DFT results

r²SCAN0 run on NaLuF4 (P3, trigonal) finished: formation energy = -4.06 eV atom⁻¹
r²SCAN+D4 run on HgScSI (Pmmn, orthorhombic) finished: formation energy = -1.38 eV atom⁻¹
r²SCAN run on A15 Ti3Hg (remark: doubtful: it includes the strain energy of another functional's geometry) finished: formation energy = -0.13 eV atom⁻¹
r²SCAN run on Al2ReN4 (Fd-3m) finished: formation energy = -0.72 eV atom⁻¹